Computed values

| compound | symmetry | system | theory | remark | formation energy [eV/atom] | measured |
|---|---|---|---|---|---|---|
| P1 Ru6 Sn5 | Immm | - | GGA-PBEsol | - | -0.07 | - |
| BiInSb2Te6 | Imm2 | - | r2SCAN meta-GGA | - | -0.09 | - |
| C3H12Li2N6O7S | C2/c | - | r2SCAN+rVV10 | - | -0.92 | - |
| CaC2-type barium carbide | - | - | PET-OMATPES (a learned potential that was trained on r2SCAN), at its own relaxed structure and not DFT's | - | -0.14 | formation enthalpy -18 kcal/mol (298 K) |
| SrCdTi2N4 | P4mm | - | r2SCAN meta-GGA | - | -1.21 | - |
| S4 Te1 Tl2 | C2/m | - | r2SCAN+D3(BJ) | - | -0.14 | - |
| NdPdSb2 | P4/nmm | - | r2SCAN meta-GGA | - | -0.94 | - |
| H1 O13 P3 Sr5 | P6$_{3}$ | - | r2SCAN meta-GGA | - | -3.05 | - |
| Co2 Ge1 Ni2 Ti1 | P4mm | - | AM05 | doubtful: it includes the strain energy of another functional's geometry | -0.13 | - |
| Mg1 N3 Na1 W1 | C2/m | - | r2SCAN meta-GGA | - | -0.73 | - |
| Al2 Ni2 Ta1 V1 | P$\bar{4}$m2 | - | GGA-PBEsol | - | -0.25 | - |
| Br2 Co1 O3 Sb2 | P$\bar{1}$ | - | r2SCAN+U+rVV10 | - | -1.23 | - |
| Mg0.633Zn0.367SiAs2 | I-42d | random alloy | r2SCAN meta-GGA | - | -0.36 | - |
| Al2 C4 Hg1 In1 Nb8 | Imm2 | - | GGA-PBEsol | - | -0.54 | - |
| Ca1 Eu1 H2 I2 | P4mm | - | r2SCAN+rVV10 | - | -1.32 | - |
| Al1 Hf1 Ni1 Ru1 | F$\bar{4}$3m | - | RPA@r2SCAN | doubtful: it includes the strain energy of another functional's geometry | -0.63 | - |